When thallium hexafluoroaluminate (Tl₃AlF₆) (space group R-3) is calculated with r2SCAN, the density is 7.28 g/cm³ and the cohesive energy is 4.23 eV/atom.
We ran r2SCAN on NiPdAu₂In₈ (space group I4/mmm) and found that its density is 9.272 g/cm³, its mean distance to the nearest neighbour is 2.718 Å, its lattice constant a is 6.400 Å, its lattice constant c is 12.92 Å and its mean distance from the In site to its 10 nearest neighbours is 3.039 Å.
When 3R graphite (carbon) is calculated with r2SCAN+rVV10, the density is 2.28 g/cm³, the energy above competing phases is 0 meV/atom, the cohesive energy is 7.71 eV/atom and the states at Fermi level is 0.00 per eV per atom. Experimentally, C (phase not stated) has a density of 3.52 g/cm³ (denser of two forms listed) and a cohesive energy of 7.36 eV per atom (heats of formation).
We ran r2SCAN+rVV10 on alpha-trizinc divanadate and found that its density is 4.97 g/cm³, its energy above competing phases is -19 meV/atom and its cohesive energy is 5.09 eV/atom. In experiments on Zn3V2O8 (Cmce), the density is 5 g/cm³.